First-principles data

1. NbSeF₉ (R3, no. 146): r2SCAN+rVV10 magnetic moment 0.00 μB per formula unit
2. CoNi₂ (P6₃/mmc, no. 194): r²SCAN net magnetic moment 3.32 μB per formula unit
3. Ru₂Co₃Ni₃ (P4mm, no. 99): r²SCAN (remark: another spin order may be lower) total magnetic moment 10.51 μB per formula unit
4. MgVCl₆ (R3̄, no. 148): r2SCAN+SOC (remark: another spin order may be lower) magnetic moment 1.00 μB per formula unit